DFT (r2SCAN) gives SrPt3ZnB in P6/mmm (remark: metallic, and in good metals electrons carry most of the heat) a ratio of bulk modulus to shear modulus of 2.24, a longitudinal sound velocity of 4.36 km/s, a transverse sound velocity of 2.31 km/s, a vm of 2.58 km/s, a ΘD of 302 K and a glass limit of κ_lat of 0.77 W m-1 K-1.

When Nb2C (phase not stated) is measured, the Debye temperature is 411 K. DFT (r2SCAN) gives Nb2C in Pbcn (remark: metallic, and in good metals electrons carry most of the heat) a ratio of bulk modulus to shear modulus of 2.10, a longitudinal sound velocity of 7.22 km/s, a transverse sound velocity of 3.89 km/s, a vm of 4.35 km/s, a ΘD of 536 K and a glass limit of κ_lat of 1.4 W m-1 K-1.

DFT (r2SCAN) gives Gd3InN in Pm-3m (remark: metallic, and in good metals electrons carry most of the heat) a ratio of bulk modulus to shear modulus of 1.44, a longitudinal sound velocity of 4.40 km/s, a transverse sound velocity of 2.64 km/s, a vm of 2.92 km/s, a ΘD of 305 K and a glass limit of κ_lat of 0.66 W m-1 K-1.

r2SCAN+rVV10 gives La4N2Te3 in C2/m a ratio of bulk modulus to shear modulus of 1.94, a longitudinal sound velocity of 3.61 km/s, a transverse sound velocity of 1.99 km/s, a vm of 2.22 km/s, a ΘD of 216 K and a glass limit of κ_lat of 0.45 W m-1 K-1.